Calculations on ilmenite BiNaO3 with r2SCAN yield a cell volume V (hexagonal axes) of 429.6 Å³ and a number of formula units Z of 6.

With r2SCAN, we obtain for Cd2HfMg2Pd4Ti in C2/m, no. 12 a cell volume V of 347.8 Å³ and a number of formula units Z of 2.

Calculations on intermetallic Mg3Ca in P6_3/mmc, no. 194 with HSE06 yield a cell volume V (Z = 2) of 218.1 Å³.

Calculations on F3Sb in Aea2, no. 41 with r2SCAN yield a cell volume V of 522.9 Å³ and a number of atoms in the cell of 32.